Computed values

orthorhombic Sr2CoFeO6 in Cmmm / DFT (r2SCAN) / mean spins with what they induce (Co): 3.12 μB / mean spins with what they induce (Fe): 3.77 μB